* K2(HCO3)F·H2O [#11]: r²SCAN+rVV10 total spin moment 0.00 μB/formula unit
* RhAuSn2 [P-3m1]: r²SCAN+rVV10 net moment per formula unit 0.00 μB
* SnBeNa2S4 [#82]: r2SCAN total magnetic moment per formula unit 0.00 μB
* FeRh2Ir8 [C2/m]: r2SCAN magnetic moment 0.00 μB/formula unit
* monoclinic double perovskite NbYbSr2O6: BLYP total magnetic moment per formula unit 1.0 μB
* MnCoP [#189]: PBE net magnetic moment 2.97 μB per formula unit
* Ta4Bi2P3 [P63/mmc]: r²SCAN+D4 total spin moment 0.00 μB/formula unit
* YFeRu [Imma]: r2SCAN magnetic moment 2.72 μB per formula unit
* InNi2FeN [#123]: r2SCAN total moment μ_tot 2.26 μB per formula unit
* RuAuLaO4 [#26]: r²SCAN+U magnetic moment per formula unit 0.00 μB
* ZnV2Si3 [#1]: r2SCAN total magnetization per formula unit 0.02 μ_B
* RbYSe2O8 [#82]: r2SCAN total magnetic moment 0.00 μB per formula unit
* Pt2PdCl6 [#2]: r²SCAN+rVV10 magnetic moment per formula unit 0.00 μB
* Bi2TlNi [#62]: r2SCAN total magnetization per formula unit 0.00 μ_B
* N3S4O2F [#14]: r²SCAN+rVV10 total spin moment 0.00 μB/formula unit
* HoSI [#59]: HISS (remark: other calculations of this phase find no net moment) net magnetic moment 4.00 μB/formula unit
* HgMgS2 [#166]: HSE06 total spin moment per formula unit 0.00 μB
* Ba4Ag3In [Pm]: r2SCAN magnetic moment 0.00 μB per formula unit
* CaNi3 [R-3m]: PBEsol total spin moment 0.8 μB/formula unit
* MnLaSbO6 [#149]: PBEsol (remark: other calculations of this phase find no net moment) total magnetization per formula unit 3.00 μ_B
* Ru2NbTi [#225]: r2SCAN total magnetic moment 0.00 μB per formula unit
* Ti2Ge [Pnma]: r2SCAN magnetic moment 0.00 μB/formula unit
* β-FeB [Pnma]: r2SCAN total magnetization per formula unit 0.00 μ_B
* PtPd5Cr2 [#139]: r2SCAN (remark: not the ground state) magnetic moment 6.24 μB/formula unit
* AlCo4Ge [#187]: PBE (remark: another spin order may be lower) magnetic moment per formula unit 3.02 μB
* Co2Ni4AlGe5 [I4/mmm]: LDA+SOC (remark: another spin order may be lower) magnetic moment 0.66 μB/formula unit
* CsVN2 [Fd-3m]: r²SCAN+rVV10 magnetic moment 0.00 μB/formula unit
* Ta2La2Rb2O9 [#123]: r2SCAN magnetic moment 0.00 μB per formula unit
* CrSn2 [Fddd]: r2SCAN total spin moment per formula unit 0.00 μB
* Ir2Ni [#62]: r2SCAN total moment μ_tot 1.14 μB per formula unit
* CoMn2Ti3P6O24 [#1]: r²SCAN+U magnetic moment per formula unit 13.00 μB
* CdHg2Te2Se [#156]: r2SCAN net magnetic moment 0.00 μB/formula unit